{"compound": "Sc4TaN5(105) slab", "space_group": "Immm", "method": "r2SCAN+rVV10", "E_surf [J m⁻²]": 1.71}
{"compound": "cubic PbSe (110) on tetragonal Bi2O2Te (103)", "method": "r2SCAN+rVV10", "work per unit area to separate the interface into two free surfaces [J m⁻²]": 0.62, "minimum distance across the interface d_min [Å]": 2.36}
{"compound": "BiSbSeTe2", "system": "isolated sheet", "method": "HSE06@PBE", "calculated band gap Eg [eV]": 1.21}
{"compound": "Sr2IrCu", "space_group": "R3m", "method": "r2SCAN+rVV10", "bulk resistivity times mean free path along the axis where the product is largest [×10⁻¹⁶ Ω m²]": 39.6}
{"compound": "amorphous HfO2/crystalline MoZr interface", "method": "r2SCAN with HSE06 band edges", "remark": "a learned potential made the glass; doubtful", "p-type Schottky barrier height [eV]": 4.285}
{"compound": "MgFeSi2O6", "space_group": "C2/c", "method": "r2SCAN+U", "stiffness coefficient c46 [GPa]": -2.1}
{"compound": "La12MgNi6", "space_group": "Im-3", "method": "DFT-r2SCAN", "distance between nearest nickel atoms [Å]": 2.56, "distance between the nearest lanthanum and nickel atoms [Å]": 2.74, "distance between the nearest lanthanum and magnesium atoms [Å]": 3.72}
{"compound": "Y4NiIr2", "space_group": "R-3m", "method": "DFT-r2SCAN", "real part ε1 of the complex permittivity for 633 nm light": -2.7, "optical dielectric constant (imaginary part, 633 nm)": 15}
{"compound": "In4SnSe7", "space_group": "Pc", "method": "DFT-HSE06", "calculated band gap Eg [eV]": 2.16}
{"compound": "BaRh3Ge2", "space_group": "Imma", "method": "DFT-r2SCAN", "absorptive part of the interband relative permittivity at 0.5 eV": 41, "absorptive part of the interband relative permittivity at 0.75 eV": 15, "absorptive part of the interband relative permittivity at 1 eV": 17, "absorptive part of the interband relative permittivity at 1.25 eV": 21, "absorptive part of the interband relative permittivity at 1.5 eV": 19, "absorptive part of the interband relative permittivity at 2 eV": 19}
{"compound": "ErPO4", "space_group": "I41/amd", "method": "DFT-r2SCAN", "highest lattice vibrational frequency [cm^-1]": 1192, "highest zone-centre LO frequency [cm^-1]": 1192, "phonon band centre [cm^-1]": 483, "TD derived from the average phonon frequency [K]": 926, "width of the widest forbidden frequency range between phonon bands [cm^-1]": 300, "zero-point energy correction [meV per atom]": 89.8}
{"compound": "TaPt2Ag", "space_group": "P4/mmm", "system": "on the lattice of HfPt2Ag", "method": "DFT (LDA)", "DOS within ~0.2 eV of EF [states/eV per atom]": 0.667, "⟨vF⟩ [10⁵ m/s]": 3.968}
{"compound": "La2Tc2Cl", "space_group": "P63/mmc", "method": "r2SCAN+rVV10", "real part ε1 of the complex permittivity for 633 nm light": 4.2, "optical dielectric constant (imaginary part, 633 nm)": 13}
{"compound": "TiW3S4Se4", "space_group": "P3m1", "method": "optB88-vdW", "remark": "doubtful: it includes the strain energy of another functional's geometry", "formation energy from the elements [eV/atom]": -0.85}
{"compound": "Ta4WRu3", "space_group": "P4/mmm", "method": "DFT-HSE06", "remark": "doubtful: it includes the strain energy of another functional's geometry", "formation energy from the elements [eV/atom]": -0.43}
{"compound": "Cs2B12H12", "space_group": "Fm-3", "method": "DFT-r2SCAN", "low-frequency dielectric constant": 3.8}